DFT results

DFT (PBEsol) gives cuprite-type Ag2O a unit cell volume of 104.8 Å³ and a number of formula units Z of 2.

DFT (r2SCAN) gives the thallium yttrium niobium oxide TlYNbO2 (space group P3) a unit cell volume (Z = 15) of 1353 Å³ and a volume per atom of 18.04 Å³.

DFT (PBEsol) gives the calcium beryllium arsenide CaBe2As2 (space group P-3m1) a unit cell volume (5 atoms) of 86.53 Å³.

PET-OMat-S (machine-learned potential) gives CsCNS (space group Pnma) a unit cell volume of 455.0 Å³, a number of formula units Z of 4 and a volume per atom of 28.44 Å³.

hybrid DFT (HSE06) predicts that the calcium lead oxide Ca15PbO16 (space group Im-3m) has a unit cell volume (Z = 2) of 901.1 Å³.

DFT (r2SCAN) predicts that LiZrPt2 intermetallic (space group Fm-3m) has a unit cell volume of 260.5 Å³ and a number of formula units Z of 4.

hybrid DFT (HSE06) predicts that BaAlSi5O2N7 (space group P1) has a unit cell volume (Z = 1) of 195.5 Å³.

DFT (r2SCAN) gives LuPd2Al intermetallic (space group Cmcm) a unit cell volume of 279.5 Å³ and a number of formula units Z of 4.

DFT (PBE) gives HfGeO4 (space group Pnc2) (remark: doubtful) a unit cell volume (12 atoms) of 130.6 Å³.

r²SCAN+U gives the strontium uranium oxide Sr2UO4 (space group Pbam) a unit cell volume (14 atoms) of 230.3 Å³.

r²SCAN+U predicts that the aluminum ruthenium vanadium oxide Al2RuVO6 (space group C2) has a unit cell volume of 1115 Å³ and a number of formula units Z of 12.

DFT (r2SCAN) predicts that ScAlGa intermetallic (space group I4/mmm) has a unit cell volume (12 atoms) of 218.5 Å³.

PET-OMat-S (machine-learned potential) predicts that NiAgIn4 intermetallic (space group P4/mmm) has a unit cell volume (6 atoms) of 135.0 Å³ and a volume per atom of 22.49 Å³.

DFT (r2SCAN) predicts that the calcium praseodymium oxide CaPr2O4 (space group Pbam) has a unit cell volume (14 atoms) of 217.1 Å³ and a volume per atom of 15.51 Å³.

r²SCAN0 predicts that Ni2ZrAl intermetallic (space group Fm-3m) has a unit cell volume (Z = 4) of 223.5 Å³.

HISS+SOC predicts that LuScZnIn intermetallic (space group I4/mmm) has a unit cell volume of 347.2 Å³ and a number of formula units Z of 4.